DFT results

CsCl-type cesium iodide was studied in revPBE+D3, where its cell volume V equals 98.20 Å³, its number of atoms in the cell equals 2 and its volume per atom equals 49.10 Å³. PbSe2 in I4/mcm was studied in MACE-MPA-0 (machine-learned potential), where its cell volume V equals 329.4 Å³, its number of atoms in the cell equals 12 and its volume per atom equals 27.45 Å³. Within r²SCAN, Zn2ZrTi3O10 in Cm is found to have a cell volume V of 382.9 Å³, a number of formula units Z of 2 and a volume per atom of 11.96 Å³. Within r²SCAN, zirconium cobalt boride (ZrCo2B2) in #139 is found to have a cell volume V (Z = 2) of 102.1 Å³. ordered Mg1.5Cd0.5Cu in #123 was studied in r2SCAN+SOC, where its cell volume V equals 102.0 Å³ and its number of atoms in the cell equals 6. Within r2SCAN+U, Cs2KU2Si4O14 in P2/m is found to have a cell volume V (Z = 1) of 382.0 Å³. Within SevenNet-l3i5 (machine-learned potential), ordered Sb2S1.5Te1.5 in #12 is found to have a cell volume V of 615.9 Å³ and a number of atoms in the cell of 20. NaBrO3 (sodium bromate) in #198 was studied in optB86b-vdW, where its cell volume V (Z = 4) equals 298.6 Å³ and its volume per atom equals 14.93 Å³. Within PBE+D3(BJ), LuS (lutetium monosulfide) in #216 is found to have a cell volume V (Z = 4) of 205.8 Å³. SrF2 (strontium fluoride) in #58 was studied in PET-OMat-S (machine-learned potential), where its cell volume V (Z = 2) equals 120.8 Å³. Within r²SCAN, BaGd2PtO5 in P4/mbm is found to have a cell volume V (Z = 2) of 259.2 Å³ and a volume per atom of 14.40 Å³. In2AlP2As in #119 was studied in PET-OMat-S (machine-learned potential), where its cell volume V equals 303.8 Å³ and its number of formula units Z equals 2. Within r2SCAN+rVV10, DyFeO3 orthoferrite is found to have a cell volume V of 221.2 Å³ and a number of atoms in the cell of 20. CaPN in #11 was studied in r²SCAN, where its cell volume V equals 99.68 Å³ and its number of formula units Z equals 2. Cs2K3NaO2Te in #115 was studied in r²SCAN, where its cell volume V equals 321.5 Å³ and its number of atoms in the cell equals 9. Within PBE+U, NaCrSi2O6 in #15 is found to have a cell volume V (Z = 4) of 439.6 Å³. Sc4ZrTi6Mn5P8 in #35 was studied in SevenNet-l3i5 (machine-learned potential), where its cell volume V (48 atoms) equals 711.2 Å³. Zn6S3Se2Te in #156 was studied in r2SCAN+rVV10, where its cell volume V equals 261.2 Å³, its number of atoms in the cell equals 12 and its volume per atom equals 21.77 Å³. Within PBEsol, barium lead hafnium oxide (BaPbHf2O6) in #123 is found to have a cell volume V of 141.0 Å³ and a number of formula units Z of 1. Within MACE-MPA-0+D3(BJ) (machine-learned potential), magnesium cadmium selenide (Mg2CdSe3) in #9 is found to have a cell volume V of 646.6 Å³, a number of atoms in the cell of 24 and a volume per atom of 26.94 Å³. Ti2TaCu intermetallic in #123 was studied in PBEsol, where its cell volume V equals 61.93 Å³, its number of formula units Z equals 1 and its volume per atom equals 15.48 Å³. Within PBE, manganese ruthenium platinum nitride (Mn6RuPtN2) in #123 (remark: doubtful) is found to have a cell volume V of 116.8 Å³ and a number of atoms in the cell of 10. iron oxide (Fe6O) in #162 was studied in TM, where its cell volume V (Z = 1) equals 78.57 Å³ and its volume per atom equals 11.22 Å³. Within HSE06, Co3RuGeSi3 in R3 (remark: doubtful) is found to have a cell volume V (hexagonal axes) of 283.6 Å³ and a number of atoms in the cell of 24. CuHg2GaTe2S2 in #5 was studied in HSE06, where its cell volume V (16 atoms) equals 424.3 Å³. LiV5O7F in #160 was studied in r2SCAN+U, where its cell volume V (hexagonal axes) equals 447.7 Å³ and its number of formula units Z equals 3. Within PBE, hafnium germanide (HfGe) in #63 is found to have a cell volume V of 167.7 Å³ and a number of formula units Z of 4. Within HSE06, Li3Tl intermetallic in #225 is found to have a cell volume V of 293.3 Å³, a number of formula units Z of 4 and a volume per atom of 18.33 Å³. Within SevenNet-l3i5 (machine-learned potential), rubidium yttrium sulfide (RbYS2) in #166 is found to have a cell volume V (hexagonal axes, Z = 3) of 333.3 Å³. BiBeSiBO6 in #29 was studied in r2SCAN+rVV10, where its cell volume V (Z = 4) equals 402.4 Å³. Co3NiGeSi3 in #146 was studied in PET-OMat-S (machine-learned potential), where its cell volume V (hexagonal axes) equals 272.8 Å³ and its number of atoms in the cell equals 24. Within EAM (force field), Pd8NiPt3 intermetallic in #1 is found to have a cell volume V of 173.7 Å³ and a number of formula units Z of 1.